Calculations on SiTi$_{3}$Zn$_{2}$ in P4/mmm, #123 with r²SCAN+SOC yield a unit cell volume (Z = 1) of 88.97 Å³.